Crystal	Symmetry	Method	Remark	Result
PbGeSi6C6Sn2	Pm	DFT-LDA	-	unit cell volume 228.3 Å³; number of atoms in the cell 16; volume per atom 14.27 Å³
orthorhombic Fe1 Ni1	Cmmm, orthorhombic	MEAM (force field)	-	unit cell volume 138.2 Å³; number of formula units Z 6
orthorhombic Al2 La1 Pt3	Cmcm, orthorhombic	r²SCAN	-	unit cell volume (24 atoms) 453.2 Å³; volume per atom 18.88 Å³
trigonal Fe2 Pd1	P-3m1, trigonal	MACE-MPA-0 (machine-learned potential)	-	unit cell volume 80.39 Å³; number of atoms in the cell 6
monoclinic Al2 Ba3 Bi4	C2/c, monoclinic	r2SCAN+rVV10	-	unit cell volume (Z = 4) 1360 Å³
rhombohedral Co4 Fe1 Ni2	R3m, rhombohedral	MEAM (force field)	doubtful: the cell isn't fully relaxed	unit cell volume (hexagonal axes) 234.3 Å³; number of formula units Z 3
orthorhombic Ca1 Se3 Zr1	Pnma, orthorhombic	r²SCAN	-	unit cell volume (20 atoms) 500.8 Å³; volume per atom 25.04 Å³
tetragonal Ga1 Sn2 Zr1	I4/mmm, tetragonal	OFR2	-	unit cell volume 169.1 Å³; number of formula units Z 2